First-principles data

Hf3GeO8 (I-42m) by HSE06 hybrid DFT => calculated VBM–CBM gap 6.38 eV
hexagonal La₂O₃ by HSE06 hybrid DFT => calculated VBM–CBM gap 5.29 eV [experimental value: band gap 5.7 eV]